Simulation summary

crystal & space group & method & wire grid's extinction ratio at 193 nm [dB] & wire grid's transmittance at 193 nm [%] \\
\hline
In$_4$SbS$_8$ & Cm, monoclinic & Meep, on r2SCAN+rVV10 & 27.8 & 28 \\